[r2SCAN+rVV10] TaO2Cl (Cmcm): layer thickness between outermost nuclei = 6.64 Å, layer spacing in the crystal = 9.06 Å, shortest contact between layers = 3.59 Å
[r2SCAN+rVV10] germanium monophosphide (GeP) (R3m): layer thickness between outermost nuclei = 4.57 Å, layer strain when freed = -0.2 %, layer spacing in the crystal = 7.74 Å, shortest contact between layers = 3.80 Å
[r2SCAN+rVV10] Bi3TeBr7 (P3m1): layer thickness between outermost nuclei = 3.72 Å, layer strain when freed = 0.4 %, layer spacing in the crystal = 6.49 Å, shortest contact between layers = 3.83 Å